DFT results

When rhombohedral IrCu3Al3 (space group R3m) is calculated with LDA, the unit cell volume (hexagonal axes, 21 atoms) is 272.1 Å³.